Task: estimate the r2SCAN+U+rVV10 shifted to the HSE06 gap result for CdMn2I6 [C2/m].
Answer: onset of direct absorption at 1 per μm 3.40 eV, calculated onset above band gap 0.13 eV, onset of direct absorption at 10 per μm 3.80 eV, direct absorption at 589 nm 0.00 per μm and efficiency of an ideal solar cell 0.5 μm thick by direct absorption 1.7 %

Q: What does r2SCAN+U shifted to the HSE06 gap give for NaTlUBr6 [P-31c, no. 163]?
A: The onset of direct absorption at 1 per μm is 2.96 eV, the calculated onset above band gap is 0.15 eV, the onset of direct absorption at 10 per μm is 4.54 eV, the direct absorption at 589 nm is 0.00 per μm and the efficiency of an ideal solar cell 0.5 μm thick by direct absorption is 3.0 %.